First-principles data

Pa2PbC [R-3m] | r²SCAN | conventional cell volume (hexagonal axes) 258.7 Å³ | number of formula units Z 3 | volume per atom 21.56 Å³
IrCu3Al3 [R3m] | r²SCAN | conventional cell volume (hexagonal axes) 285.3 Å³ | number of formula units Z 3 | volume per atom 13.59 Å³
Cs2TlGaF6 [R3] | r²SCAN | conventional cell volume (hexagonal axes) 608.4 Å³ | number of formula units Z 3 | volume per atom 20.28 Å³
α-KrF2 | r²SCAN+rVV10 | conventional cell volume 105.4 Å³ | number of formula units Z 2
ZrSBr [Pmmn] | PBE | conventional cell volume (6 atoms) 169.3 Å³
Al2BiSb [Pmc21] | r²SCAN | conventional cell volume 246.2 Å³ | number of formula units Z 2 | volume per atom 30.78 Å³
MnRu2Li [Fm-3m] | MACE-MPA-0 (machine-learned potential) (remark: not the ground state) | conventional cell volume 198.1 Å³ | number of atoms in the cell 16 | volume per atom 12.38 Å³
Ba4Cu2S5O [C2/m] | PBEsol | conventional cell volume (24 atoms) 578.6 Å³ | volume per atom 24.11 Å³
MgHgSn2Sb4 [I-4] | r²SCAN | conventional cell volume 1673 Å³ | number of formula units Z 6
BaSrCaAg3O6 [Cm] | HSE06 | conventional cell volume (Z = 2) 363.5 Å³
Ir [I4/mmm] | PBEsol | conventional cell volume (2 atoms) 29.03 Å³
Eu2Pt [Fm-3m] | SevenNet-l3i5 (machine-learned potential) | conventional cell volume 377.4 Å³ | number of formula units Z 4
VNi2Al3 [P4/mmm] | PET-OMat-S (machine-learned potential) | conventional cell volume (Z = 1) 76.71 Å³ | volume per atom 12.78 Å³
Ti2WAl3 [P2/m] | PET-OMAD-S (machine-learned potential) | conventional cell volume (Z = 1) 92.46 Å³
LaAs2O4I [P4/mmm] | r²SCAN | conventional cell volume (Z = 1) 132.8 Å³ | volume per atom 16.60 Å³
FrTl2TaO4 [I-42m] | HSE06 | conventional cell volume 376.9 Å³ | number of formula units Z 2 | volume per atom 23.55 Å³